Calculated properties

crystal; space group; theory; result
CoCu3Al4; P4/mmm, No. 123; r²SCAN; "conventional cell volume 100.2 Å³; number of formula units Z 1"
Na2BeSiO4; Cm, No. 8; r²SCAN; "volume of the unit cell 173.9 Å³; number of atoms in the cell 16"
Co2VSe4; C2/m, No. 12; r²SCAN; cell volume V (14 atoms) 246.0 Å³
ordered Ga0.5Al0.5As; Cm, No. 8; r2SCAN+D3(BJ); "unit-cell volume 540.3 Å³; number of atoms in the cell 24; volume per atom 22.51 Å³"
Ni2(PO4)F; P21/c, No. 14; r²SCAN; volume of the unit cell (32 atoms) 372.5 Å³
TiCu2; P6/mmm; r²SCAN; volume of the unit cell (3 atoms) 39.06 Å³
HfZrTiN2; R3m; HSE; "volume of the unit cell (hexagonal axes) 196.2 Å³; number of formula units Z 3"
Sn2MnTe4; R-3m, No. 166; r2SCAN+rVV10; cell volume V (hexagonal axes, 21 atoms) 632.9 Å³
ordered Sc0.5In0.5N; C2/m, No. 12; PET-OMat-S (machine-learned potential); "cell volume V 196.7 Å³; number of atoms in the cell 16; volume per atom 12.29 Å³"
TlTbS2; R-3m, No. 166; r2SCAN+rVV10; conventional cell volume (hexagonal axes, Z = 3) 310.8 Å³
ScNbSi2; Pmn21, No. 31; PET-OMAD-S+D3(BJ) (machine-learned potential); "volume of the unit cell (Z = 2) 124.2 Å³; volume per atom 15.52 Å³"
Pd5InAs; P4/mmm, No. 123; r²SCAN; "unit cell volume (7 atoms) 113.1 Å³; volume per atom 16.16 Å³"
CdPuO2(TeO3)2; C2/m; r2SCAN+rVV10; "conventional cell volume 367.0 Å³; number of formula units Z 2"
antiperovskite MgNi3C; -; r2SCAN+rVV10; "cell volume V 53.75 Å³; number of formula units Z 1; volume per atom 10.75 Å³"
ordered Pb2SnS2Te0.5Se0.5; Amm2, No. 38; SevenNet-0 (machine-learned potential); "unit-cell volume 706.1 Å³; number of atoms in the cell 24"
MgGe3S2Se2; R-3m, No. 166; MACE-MPA-0 (machine-learned potential); cell volume V (hexagonal axes, Z = 3) 508.2 Å³